First-principles data

- wurtzite AlN (P63mc), Pd on Al's site: r2SCAN with HSE06 band edges (-/2-) level relative to the valence band maximum 3.77 eV, (-/2-) level's depth below the conduction band minimum 1.83 eV, (2-/3-) level relative to the valence band maximum 4.47 eV, (2-/3-) level's depth below the conduction band minimum 1.13 eV
- h-boron nitride (P63/mmc), complex of magnesium incorporated on the boron sublattice and carbon incorporated on the nitrogen sublattice: PBE0 (remark: C_N–Mg_B(-1) has rearranged away from the named sites; C_N–Mg_B(-2) has rearranged away from the named sites) (-/2-) level relative to the valence band maximum 3.04 eV
- CsTmZnSe3 (Cmcm), fluorine incorporated on the selenium sublattice, 8f lattice site located at 0, 0.38, 0.56: r2SCAN+rVV10 with HSE06 band edges (remark: 4f levels left out) (+/-) level relative to the valence band maximum 2.09 eV, (+/-) level's depth below the conduction band minimum 0.98 eV
- ordered Cd0.2Zn0.8S (P3m1), missing cadmium atom, Wyckoff position 1a (0, 0, 0.21): HSE06 (remark: further charges may be stable) (2+/0) level relative to the valence band maximum 0.23 eV, (2+/0) level's depth below the conduction band minimum 2.33 eV, (0/-) level relative to the valence band maximum 0.91 eV, (0/-) level's depth below the conduction band minimum 1.66 eV, (-/2-) level relative to the valence band maximum 0.91 eV, (-/2-) level's depth below the conduction band minimum 1.65 eV
- beta-silicon nitride, complex of oxygen at an interstitial site and germanium incorporated on the silicon sublattice: HSE06 (remark: the host may rearrange around Ge_Si–O_i(-2)) (0/2-) level relative to the valence band maximum 2.39 eV, (0/2-) level's depth below the conduction band minimum 3.38 eV
- Ca2ZnN2 (I4/mmm), zinc antisite on the nitrogen site: r2SCAN with HSE06 band edges (remark: further charges may be stable) (3+/+) level relative to the valence band maximum 0.44 eV, (3+/+) level's depth below the conduction band minimum 1.21 eV, (+/0) level relative to the valence band maximum 1.19 eV, (+/0) level's depth below the conduction band minimum 0.46 eV
- monoclinic gallium oxide, complex of hafnium incorporated on the gallium sublattice and calcium incorporated on the gallium sublattice: HSE06 (+/0) level relative to the valence band maximum 0.49 eV, (+/0) level's depth below the conduction band minimum 3.70 eV
- Ca3N2 (R-3c), Si on N's site: HSE06 (remark: further charges may be stable) (0/-) level relative to the valence band maximum 1.13 eV, (0/-) level's depth below the conduction band minimum 0.59 eV
- As2Se2S (C2/m), fluorine incorporated on the selenium sublattice, on the 4i (0.48, 0, 0.72) site: HSE06 (+/-) level relative to the valence band maximum 0.73 eV, (+/-) level's depth below the conduction band minimum 0.38 eV
- ordered CdSe0.25S0.75 (Pmn21), nitrogen incorporated on the sulfur sublattice, Wyckoff position 2a (0, 0.83, 0.11): HSE06 (0/-) level relative to the valence band maximum 0.57 eV, (0/-) level's depth below the conduction band minimum 1.47 eV
- Al2GeSe (I-42d), missing germanium atom: HSE06 (remark: further charges may be stable) (2+/0) level relative to the valence band maximum 0.33 eV, (2+/0) level's depth below the conduction band minimum 1.48 eV, (0/2-) level relative to the valence band maximum 1.16 eV, (0/2-) level's depth below the conduction band minimum 0.65 eV
- α-quartz SiO2 (P3221), C on O's site next to C on O's site: PBE0 (remark: the host may rearrange around C_O–C_O(+2)) (2+/0) level relative to the valence band maximum 2.46 eV